La2CuZn5 [Cmcm] by DFT-r2SCAN => bandwidth of hyperbolic dispersion 0.00 eV, mean imaginary part of the interband dielectric function from 800 to 2500 nm 53
AlAu$_{2}$Mg [P4/mmm, tetragonal] by DFT-r2SCAN => bandwidth of hyperbolic dispersion 0.00 eV, mean imaginary part of the interband dielectric function from 800 to 2500 nm 37
GeRuY$_{2}$ [P2$_{1}$/m, monoclinic] by DFT-r2SCAN => bandwidth of hyperbolic dispersion 0.00 eV, mean imaginary part of the interband dielectric function from 800 to 2500 nm 39
Hf$_{2}$Se$_{3}$ [C2/m, monoclinic] by DFT-r2SCAN => bandwidth of hyperbolic dispersion 0.06 eV, mean imaginary part of the interband dielectric function from 800 to 2500 nm 14
Pd2ZnBi [P4/mmm] by DFT-r2SCAN => bandwidth of hyperbolic dispersion 0.00 eV, mean imaginary part of the interband dielectric function from 800 to 2500 nm 34
NiRh$_{3}$ [Pmmm, orthorhombic] by DFT-r2SCAN => bandwidth of hyperbolic dispersion 0.00 eV, mean imaginary part of the interband dielectric function from 800 to 2500 nm 92
CaRh3GaSi [P-6m2] by DFT-r2SCAN => bandwidth of hyperbolic dispersion 0.00 eV, mean imaginary part of the interband dielectric function from 800 to 2500 nm 26
PdPtRhSn [Pmmm, orthorhombic] by DFT-r2SCAN => bandwidth of hyperbolic dispersion 0.00 eV, mean imaginary part of the interband dielectric function from 800 to 2500 nm 40
Bi$_{4}$Pd$_{3}$Sr$_{2}$ [I4/mmm, tetragonal] by r2SCAN+rVV10 => bandwidth of hyperbolic dispersion 0.00 eV, mean imaginary part of the interband dielectric function from 800 to 2500 nm 35
Ga$_{8}$Mg$_{2}$Rh [P4/mmm, tetragonal] by DFT-r2SCAN => bandwidth of hyperbolic dispersion 0.00 eV, mean imaginary part of the interband dielectric function from 800 to 2500 nm 74
La$_{2}$Zn [Cmcm, orthorhombic] by DFT-r2SCAN => bandwidth of hyperbolic dispersion 0.00 eV, mean imaginary part of the interband dielectric function from 800 to 2500 nm 48
CoRu$_{3}$Y$_{2}$ [R$\bar{3}$m, rhombohedral] by DFT-r2SCAN => bandwidth of hyperbolic dispersion 0.00 eV, mean imaginary part of the interband dielectric function from 800 to 2500 nm 57
AsBaBiCu [P4/nmm, tetragonal] by r2SCAN+rVV10 => bandwidth of hyperbolic dispersion 1.11 eV, mean imaginary part of the interband dielectric function from 800 to 2500 nm 5.9
C$_{2}$GeSbZr$_{4}$ [P$\bar{6}$m2, hexagonal] by DFT-r2SCAN => bandwidth of hyperbolic dispersion 0.00 eV, mean imaginary part of the interband dielectric function from 800 to 2500 nm 32
GaZn$_{5}$ [P$\bar{6}$2m, hexagonal] by DFT-r2SCAN => bandwidth of hyperbolic dispersion 0.00 eV, mean imaginary part of the interband dielectric function from 800 to 2500 nm 35
AsIr$_{2}$La$_{2}$O$_{2}$P [P4mm, tetragonal] by DFT-r2SCAN => bandwidth of hyperbolic dispersion 0.46 eV, mean imaginary part of the interband dielectric function from 800 to 2500 nm 4.3